First-principles data

r2SCAN+rVV10 predicts that CaSc2I6 (P312) has a volume of the conventional unit cell (Z = 1) of 329.8 Å³.